{"formula": "F9Na5V", "sg": "Pmc21, orthorhombic", "xc": "PBE+U", "unit cell volume [Å³]": 413.7, "number of atoms in the cell": 30}
{"formula": "AgAu11In2Sn2", "sg": "I4/mmm", "xc": "LDA", "unit cell volume (Z = 2) [Å³]": 571.4}
{"formula": "Se", "sg": "C2/m, monoclinic", "xc": "PBE", "unit cell volume (6 atoms) [Å³]": 139.2}
{"formula": "ordered Zn0.5Cd0.5AlGaO4", "sg": "C2/m, monoclinic", "xc": "PBEsol", "unit cell volume (28 atoms) [Å³]": 292.8}
{"formula": "CaSb2Zn", "sg": "P4/nmm, tetragonal", "xc": "r²SCAN+rVV10", "unit cell volume (8 atoms) [Å³]": 202.4}
{"formula": "rhombohedral GeSe", "xc": "LDA", "unit cell volume (hexagonal axes, 6 atoms) [Å³]": 127.1}
{"formula": "Au3CuSn4", "sg": "P2/m, monoclinic", "xc": "r2SCAN", "unit cell volume (8 atoms) [Å³]": 175.5}
{"formula": "kawazulite (Bi2SeTe2)", "xc": "LDA", "unit cell volume (hexagonal axes, 15 atoms) [Å³]": 467.9, "volume per atom [Å³]": 31.19}
{"formula": "Ag3HfO5Rh", "sg": "Cc, monoclinic", "xc": "r2SCAN", "unit cell volume (Z = 8) [Å³]": 1114}
{"formula": "Cu2ScAlS2Se2", "sg": "C2", "xc": "r2SCAN", "unit cell volume (16 atoms) [Å³]": 338.3}
{"formula": "AsTeTi", "sg": "Immm, orthorhombic", "xc": "r²SCAN+rVV10", "unit cell volume (12 atoms) [Å³]": 240.5, "volume per atom [Å³]": 20.04}
{"formula": "Nb2S7SeSn2", "sg": "P3m1, trigonal", "xc": "r²SCAN+rVV10", "unit cell volume [Å³]": 259.7, "number of formula units Z": 1}